First-principles data

crystal & symmetry & case & theory & anisotropic Eliashberg T$_c$ (r2SCAN, with any spin-orbit correction) [K] \\
\hline
tetragonal Pd$_4$CaP$_2$ & P4$_2$/mnm & - & anisotropic Eliashberg theory in r2SCAN & 1.7 \\
orthorhombic MoVB$_2$ & Amm2 & spin-orbit: if heavy & anisotropic Eliashberg theory in r2SCAN & 1.4 \\
hexagonal InY$_4$N$_3$ & P6$_3$/mmc & spin-orbit: if heavy & anisotropic Eliashberg theory in r2SCAN & 2.4 \\
orthorhombic GaNb$_4$B & Cmcm & spin-orbit: if heavy & anisotropic Eliashberg theory in r2SCAN & 1.0 \\